crystal & space group & theory & electron effective mass [electron masses] \\
\hline
ScYGaN3 & P3m1 & DFT (PBE) & 0.36 \\